When a (10-10)-oriented surface of Ba2Mg6Sn3 (P-62m, no. 189) (22.7 Å thick film) is calculated with r2SCAN, the calculated band gap is 0.00 eV.